First-principles data

Crystal	Space group	Case	Theory	Remark	Result
Al2Cu3GaSe6	C2, #5	Si_Ga	r2SCAN with HSE06 band edges	further charges may be stable	transition level ε(+/−) measured from the VBM 1.69 eV; transition level ε(+/−) measured down from the CBM 0.23 eV
monoclinic Ga2S3	-	v_S, on the 4a site, fractional coordinates 0.2, 0.09, 0.63	r2SCAN with HSE06 band edges	-	transition level ε(2+/0) measured from the VBM 0.52 eV; transition level ε(2+/0) measured down from the CBM 2.43 eV; transition level ε(0/−) measured from the VBM 2.44 eV; transition level ε(0/−) measured down from the CBM 0.51 eV; transition level ε(−/2−) measured from the VBM 2.48 eV; transition level ε(−/2−) measured down from the CBM 0.46 eV
Ca2O10Si2SnTi	P-1, #2	v_O, 2i position, fractional coordinates 0.27, 0.39, 0.6	HSE06	further charges may be stable	transition level ε(2+/0) measured from the VBM 3.69 eV; transition level ε(2+/0) measured down from the CBM 1.36 eV
Au2O4Sr	I41/a, #88	Li_Sr	HSE06	further charges may be stable	transition level ε(0/−) measured from the VBM 0.66 eV; transition level ε(0/−) measured down from the CBM 2.60 eV